Calculated properties

r2SCAN run on Dy3BeCrS7 (space group P63, no. 173), evaluated at temperature T = 300 K finished: lattice contribution to the thermal conductivity along a within one grain of size 100 nm = 1.0 W m-1 K-1, lattice thermal conductivity κL of an individual 100 nm crystallite along the b axis = 1.0 W m-1 K-1, intragrain lattice thermal conductivity along c for a grain size of 100 nm = 2.3 W m-1 K-1
r2SCAN run on La4YSn3 (space group I4/mcm, no. 140) finished: second-order elastic constant C11 = 102 GPa, second-order elastic constant C12 = 35.1 GPa, second-order elastic constant C13 = 28.6 GPa, second-order elastic constant C33 = 73.7 GPa, second-order elastic constant C44 = 13.3 GPa, second-order elastic constant C66 = 18.1 GPa